| Compound | Symmetry | System | Method | Result |
|---|---|---|---|---|
| Ag2HgCl4 | I-4 | - | r2SCAN+rVV10 | convex hull distance ΔE_hull 71 meV atom⁻¹; atomisation energy per atom 2.44 eV/atom; D_calc 5.53 g/cc; formation enthalpy with spin-orbit coupling -0.671 eV/atom |
| ZrGa2Al | I-4m2 | neutral Ga-on-Al antisite, calculated in a cell of 36 atoms | r2SCAN | average outward breathing displacement of the defect's nearest neighbours 0.012 Å; largest host-atom relaxation distance 0.050 Å |